Formula	Symmetry	Method	Result	experiment
TeSeF	P-1	r2SCAN+rVV10	shear modulus of elasticity 14.8 GPa; E 37.3 GPa; Poisson's ratio 0.26; ρ_calc 5.62 g cm⁻³; hydrostatic bulk modulus 21.6 GPa; elastic anisotropy index Aᵁ 3.3	-
Al3Ni4Mg	P4/mmm	r²SCAN	shear modulus of elasticity 70.9 GPa; E 183 GPa; Poisson's ratio 0.29; ρ_calc 5.75 g cm⁻³; hydrostatic bulk modulus 143 GPa; elastic anisotropy index Aᵁ 1.9	-
Y6Si2Te3Se	C2/m	r2SCAN+rVV10	shear modulus of elasticity 44.4 GPa; E 110 GPa; Poisson's ratio 0.24; ρ_calc 5.42 g cm⁻³; hydrostatic bulk modulus 69.9 GPa; elastic anisotropy index Aᵁ 0.88	-
Hf4Sb3Te5	Pmm2	r²SCAN	shear modulus of elasticity 51 GPa; E 125 GPa	-
LiTiSi2O6	C2/c	r2SCAN+U	shear modulus of elasticity 64.6 GPa; E 165 GPa; Poisson's ratio 0.28; ρ_calc 3.21 g cm⁻³; hydrostatic bulk modulus 120 GPa; elastic anisotropy index Aᵁ 0.52	-
KBr	Pm-3m	r²SCAN	shear modulus of elasticity 10 GPa; E 26 GPa	KBr (Fm-3m): shear modulus 8 GPa (polycrystal, 97% dense); KBr (cubic, Fm-3m): Young's modulus 26.9 GPa (single crystal)
Al5Ru6Ta	Cmmm	r²SCAN	shear modulus of elasticity 122 GPa; E 311 GPa; Poisson's ratio 0.28; ρ_calc 9.32 g cm⁻³; hydrostatic bulk modulus 232 GPa; elastic anisotropy index Aᵁ 0.03	-
Sn3Ru4Sc	I4/mmm	r²SCAN	shear modulus of elasticity 103 GPa; E 263 GPa; Poisson's ratio 0.27; ρ_calc 10.3 g cm⁻³; hydrostatic bulk modulus 193 GPa; elastic anisotropy index Aᵁ 0.01	-
CuRhSe4	P2/m	r²SCAN	shear modulus of elasticity 32.8 GPa; E 80.6 GPa; Poisson's ratio 0.23; ρ_calc 6.46 g cm⁻³; hydrostatic bulk modulus 45.8 GPa; elastic anisotropy index Aᵁ 0.81	-
Ga3Cu2Ca	P6/mmm	r²SCAN	shear modulus of elasticity 56.8 GPa; E 140 GPa; Poisson's ratio 0.23; ρ_calc 6.30 g cm⁻³; hydrostatic bulk modulus 86.0 GPa; elastic anisotropy index Aᵁ 0.11	-
Ti2S3	Cc	r²SCAN	shear modulus of elasticity 60.2 GPa; E 145 GPa; Poisson's ratio 0.20; ρ_calc 3.63 g cm⁻³; hydrostatic bulk modulus 81.1 GPa; elastic anisotropy index Aᵁ 0.04	Ti2S3 (phase not stated): density 3.58 g/cm³
In8Au5Rb2	P-3m1	r²SCAN	shear modulus of elasticity 15 GPa; E 40 GPa	-